Compound; Space group; Case; Method; Remark; Result
Mg3Zr12Zn; P4/mmm; -; r2SCAN meta-GGA; -; "volume-specific absorption cross-section σ_abs/V of a small sphere in H₂O (400–700 nm) 15 μm²/μm³; volume-specific absorption cross-section σ_abs/V of a small sphere in H₂O (700–1350 nm) 4.1 μm²/μm³"
samarium ruthenium boride SmRu2B2; Fddd; -; r2SCAN meta-GGA; -; ħω_ph at 50% of cumulative ρ(77 K) 10 meV
amorphous As24S76; -; -; r²SCAN+rVV10; a learned potential made the glass; "electronic contribution to the dielectric constant 5.68; zero-frequency dielectric constant 7.19"
Ti-Cu-Zn compound TiCu6Zn; C2/m; -; r2SCAN meta-GGA; -; "volume-specific absorption cross-section σ_abs/V of a small sphere in H₂O (400–700 nm) 10 μm²/μm³; volume-specific absorption cross-section σ_abs/V of a small sphere in H₂O (700–1350 nm) 4.0 μm²/μm³"
Zr27O11; P321; -; r2SCAN meta-GGA; -; volume 17.0 Å^3/atom
Ra2OIF; C2/m; -; r²SCAN+rVV10; -; "O 2p PDOS per atom integrated over occupied states 5.5; centroid of the occupied O 2p PDOS (E_VBM = 0) -0.43 eV; I 5p PDOS per atom integrated over occupied states 5.7; centroid of the occupied I 5p PDOS (E_VBM = 0) -1.97 eV; F 2p PDOS per atom integrated over occupied states 5.8; centroid of the occupied F 2p PDOS (E_VBM = 0) -4.04 eV"
ordered Mg0.5Cd0.5Te; I-42d; -; r²SCAN+rVV10; -; "phonon contribution to the Helmholtz free energy (T = 50 K) 23 meV per atom; phonon contribution to the Helmholtz free energy (T = 100 K) 15 meV per atom; phonon contribution to the Helmholtz free energy (T = 200 K) -12 meV per atom; phonon contribution to the Helmholtz free energy (T = 298 K) -51 meV per atom; phonon contribution to the Helmholtz free energy (T = 600 K) -214 meV per atom; phonon contribution to the Helmholtz free energy (T = 1000 K) -490 meV per atom"
Zr4NiGa3; Pmm2; -; r2SCAN meta-GGA; -; "Zr 4d PDOS per atom integrated over occupied states 3.0; EF-referenced center of mass of the occupied Zr 4d partial DOS -1.63 eV; Ni 3d PDOS per atom integrated over occupied states 8.7; EF-referenced center of mass of the occupied Ni 3d partial DOS -2.30 eV; Ga 4s PDOS per atom integrated over occupied states 1.1; EF-referenced center of mass of the occupied Ga 4s partial DOS -6.67 eV"
samarium iridium silicide SmIrSi3; I4mm; -; r²SCAN + SOC; The undoped crystal's own electrons and holes change the coefficient by 10 μV/K or more up to 10²¹ per cm³ at 300 K, up to 10²¹ at 600 K and up to 10²¹ at 900 K, and the second set's often at heavier doping and lower temperature too. Those values hang on the overlap, and on giving electrons and holes the same relaxation time. In the DFT code and without spin-orbit coupling, HSE06 gives these bands no gap; "Seebeck coefficient Sa of the undoped material at 300 K 1 μV K⁻¹; Seebeck coefficient Sa of the undoped material at 600 K 2 μV K⁻¹; Seebeck coefficient Sa of the undoped material at 900 K 2 μV K⁻¹; Sc (undoped, 300 K) 3 μV K⁻¹; Sc (undoped, 600 K) 8 μV K⁻¹; Sc (undoped, 900 K) 12 μV K⁻¹"
thallium silver scandium fluoride TlAg2ScF6; R-3; -; r2SCAN meta-GGA; -; E_form -2.54 eV/atom
PbFe2(SeO3)4; P1; -; r²SCAN+U; -; "first-neighbor distance r(Se–O) 1.68 angstrom; first-neighbor distance r(Fe–O) 1.98 angstrom; first-neighbor distance r(Pb–O) 2.53 angstrom"
Mg-Ga compound MgGa2; P6_3/mmc; -; r2SCAN meta-GGA; -; "plasma frequency ωp 5.01 eV; Fermi-surface rms average of vF 8.71 ×10⁵ m/s; ρ0 × λ 17.7 ×10⁻¹⁶ Ω m²; minimum plasma frequency 4.29 eV; maximum Drude plasma frequency 5.33 eV; resistivity scaling figure of merit ρλ for the best axis 15.7 ×10⁻¹⁶ Ω m²"
hexagonal MnSb(10-10) on top of hexagonal SrCuAs(10-12); -; -; r²SCAN+rVV10; this method failed a lab check: work of separation; work of separation 0.85 J/m^2
SrAu2Sb2; P21/m; -; r²SCAN+rVV10; -; "Re(ε) at 633 nm 5.9; imaginary part of the dielectric constant at a wavelength of 633 nm 16"
AgAlP2S6; C2; -; r2SCAN meta-GGA; signs depend on the cell's orientation; "NLO coefficient d16 -18.8 pm/V; NLO coefficient d22 17.1 pm/V; NLO coefficient d23 -1.02 pm/V; NLO coefficient d14 -0.13 pm/V"
rubidium dysprosium zinc telluride RbDyZnTe3; Cmcm; -; r²SCAN+rVV10; -; "average QTAIM atomic volume of Rb 29.0 Å3; average QTAIM atomic volume of Dy 17.5 Å3; average QTAIM atomic volume of Zn 16.3 Å3; average QTAIM atomic volume of Te 46.3 Å3"
ordered Sn0.875Ge0.125O2; Immm; -; r2SCAN meta-GGA; -; "ρ 6.84 g/cc; energy above the lowest-energy combination of other phases 20 meV per atom; E_coh per atom 4.85 eV/atom"
LiNbRhIn; F-43m; -; MS0; -; E_form -0.48 eV/atom
AgSbGa2S5; -; Sn_Sb defect in a sheet, 1 out of 4; DFT (PBEsol); -; "a-axis lattice constant 3.773 angstrom; height difference Δz between the highest and lowest atoms 12.62 angstrom; mean distance between the dopant and its 6 nearest neighbours 2.783 angstrom; relative variation of the area per atom -0.331 %"
Sc3CuGa2; P4/mmm; -; r2SCAN meta-GGA; -; "copper electric field gradient (Vzz) 1.19 ×10²¹ V/m²; Cu quadrupolar asymmetry parameter ηQ 0.00; absolute value of eQV_zz/h at the copper nucleus 6.31 MHz; highest NQR transition frequency for Cu 3.16 MHz; gallium electric field gradient (Vzz) -4.30 ×10²¹ V/m²; Ga quadrupolar asymmetry parameter ηQ 0.00"
cesium indium phosphide Cs6InP3; P2_1/m; -; r²SCAN+rVV10; -; "convex hull distance ΔE_hull 0.0 meV per atom; E_coh per atom 2.31 eV/atom; ρ 4.52 g/cc"
La-Co-Ag compound La4CoAg3; P4/mmm; -; r²SCAN + SOC; -; "mL(Co) with spins along the c direction 0.068 Bohr magnetons; μ_orb of Co (spins ∥ a) 0.067 Bohr magnetons"
Co-Ni-Pd compound Co2Ni5Pd5; C2/m; -; r2SCAN meta-GGA; -; "saturation magnetization 0.74 T; degree of spin polarisation at the Fermi energy -71 %"
C20H16FeN6O10; P-1; -; r²SCAN+rVV10; -; "energy offset ΔE to the next same-spin valence band 2.34 eV; energy separation between the spin-up and spin-down valence-band maxima 1.52 eV"
BiAuSeS; R3m; -; r²SCAN and r²SCAN+rVV10; signs depend on the cell's orientation; "ionic contribution to the electro-optic coefficient r22 -1.38 pm/V; ionic contribution to the electro-optic coefficient r13 -0.39 pm/V; ionic contribution to the electro-optic coefficient r33 0.05 pm/V; ionic contribution to the electro-optic coefficient r51 0.03 pm/V"
tantalum iridium aluminum antimonide Ta3Ir4Al2Sb3; P-42m; (111) face; r²SCAN+rVV10; may be polar; specific surface energy 1.98 J/m^2
lithium tantalum oxide LiTa3O8; C2/c; -; r2SCAN meta-GGA; -; "elastic constant C44 73.5 GPa; elastic constant C55 77.9 GPa; elastic constant C66 66.5 GPa; elastic constant C15 9.7 GPa; elastic constant C25 9.2 GPa; elastic constant C35 10.5 GPa"
hexagonal SrP(10-10) on top of tetragonal BaTiO3(100); -; -; r²SCAN+rVV10; -; "work of separation 1.60 J/m^2; shortest distance across the interface 2.31 angstrom; interface dipole -1.08 eV"
GdCrTeO6; P-31c; -; r²SCAN+U; without LO-TO splitting; top zone-centre optical mode 738 cm^-1
Ba2ZnGe2; C2/m; -; r2SCAN meta-GGA; -; "volume-specific absorption cross-section σ_abs/V of a small sphere in H₂O (400–700 nm) 11 μm²/μm³; volume-specific absorption cross-section σ_abs/V of a small sphere in H₂O (700–1350 nm) 3.0 μm²/μm³"
scandium phosphide Sc7P3; P6_3mc; (21-30) face; r2SCAN meta-GGA; -; specific surface energy 1.44 J/m^2
Eu3CmV4O16; C222; -; r2SCAN meta-GGA; -; "conduction-band density-of-states effective mass 17 m0; electron effective density of states (Nc) at 300 K 1.8e+21 cm^-3; energy separation to the next conduction band of the same spin 0.00 eV; energy of the opposite-spin conduction band minimum above the CBM 2.61 eV; mh 13 m0; density-of-states mass md* for holes 9.9 m0"